formula; symmetry; method; remark; formation energy [eV per atom]
Al2Sc6O; Fm-3m, no. 225; SevenNet-0 (machine-learned potential); -; -0.99
TiTaRe2Mo4; R-3m; rVV10; doubtful: it includes the strain energy of another functional's geometry; -0.15
Fe4Ba4O11; P1, no. 1; r2SCAN; -; -2.29
Sc4As2PSe; P4/mmm, no. 123; PBEsol; -; -1.56